First-principles data

r²SCAN+rVV10 run on Y2Mg3P4 (P3m1) finished: unit-cell volume = 1124 Å³, number of formula units Z = 6, volume per atom = 20.82 Å³
hybrid DFT (HSE06) run on RbKCuAs (No. 11) finished: unit-cell volume = 239.6 Å³, number of atoms in the cell = 8, volume per atom = 29.95 Å³
DFT (PBE) run on cubic LaAlO3 finished: unit-cell volume = 55.61 Å³, number of formula units Z = 1
PET-OMAD-S+D3(BJ) (machine-learned potential) run on SrTiO3 (R-3c) finished: unit-cell volume (hexagonal axes, Z = 6) = 345.4 Å³
DFT (PBEsol) run on CdMgSe2 (Cm) finished: unit-cell volume (8 atoms) = 217.6 Å³, volume per atom = 27.20 Å³
DFT (r2SCAN) run on LaCo2SbN (Cmcm) finished: unit-cell volume = 325.4 Å³, number of formula units Z = 4
DFT (r2SCAN) run on Ag2Cu2TeO6 (C2/m) finished: unit-cell volume (Z = 2) = 301.8 Å³
r²SCAN+rVV10 run on ThOs4Sb12 (No. 204) finished: unit-cell volume = 807.2 Å³, number of formula units Z = 2
DFT (r2SCAN) run on Zn3InGaO6 (No. 160) finished: unit-cell volume (hexagonal axes) = 388.7 Å³, number of atoms in the cell = 33, volume per atom = 11.78 Å³
DFT (r2SCAN) run on CsNa2YBi2 (No. 13) finished: unit-cell volume = 1407 Å³, number of atoms in the cell = 36, volume per atom = 39.08 Å³
EAM (force field) run on NiPtCu6 (No. 225) finished: unit-cell volume = 370.0 Å³, number of formula units Z = 4
MACE-MPA-0 (machine-learned potential) run on Mg2LaNi (Cmcm) (remark: doubtful: it relaxed to a cell whose proportions differ from the given one's by over 8%) finished: unit-cell volume (16 atoms) = 362.1 Å³, volume per atom = 22.63 Å³
revTPSS run on Al4P3As (No. 38) finished: unit-cell volume = 338.5 Å³, number of atoms in the cell = 16
r²SCAN+D3(BJ) run on SiP (R3m) finished: unit-cell volume (hexagonal axes) = 243.0 Å³, number of formula units Z = 6
r²SCANh run on TaBO4 (No. 141) finished: unit-cell volume (24 atoms) = 210.7 Å³
SevenNet-l3i5 (machine-learned potential) run on Pb2ZnReO6 (No. 225) finished: unit-cell volume = 525.6 Å³, number of atoms in the cell = 40
r²SCAN+U run on TiO (P1) finished: unit-cell volume (Z = 7) = 154.8 Å³, volume per atom = 11.06 Å³
PBEsol, at 300 K with vibrations, on the crystal relaxed again in that run on B2 CoAl (No. 221) finished: unit-cell volume = 22.74 Å³, number of atoms in the cell = 2
DFT (PBEsol) run on SnHg2Mg3Se6 (No. 5) finished: unit-cell volume = 535.9 Å³, number of atoms in the cell = 24
r²SCAN+rVV10 run on Er2HfS5 (No. 55) finished: unit-cell volume = 322.7 Å³, number of atoms in the cell = 16
DFT (PBEsol) run on Ca12SiGe3O4 (Pmm2) finished: unit-cell volume = 409.3 Å³, number of formula units Z = 1, volume per atom = 20.47 Å³
DFT (r2SCAN) run on Be2BC (No. 160) finished: unit-cell volume (hexagonal axes, Z = 3) = 91.56 Å³, volume per atom = 7.630 Å³
MS2 run on Lu2PtAl3 (No. 166) finished: unit-cell volume (hexagonal axes, Z = 3) = 325.6 Å³
PET-OMat-S (machine-learned potential) run on NaCd4P3 (No. 166) finished: unit-cell volume (hexagonal axes) = 565.1 Å³, number of formula units Z = 3